DFT results

Calculations on LiMn3O4 in Immm, #71 (double counting: following, kelvin: 600) with PBEsol+DMFT at 600 K yield a minimum of the magnetic-ion character at the VBM and at the CBM (DMFT, 0 if gapless or if the gap is set by a wide band) of 34 % and an average long-lived magnetic moment of the Mn atoms from DMFT of 4.5 μ_B.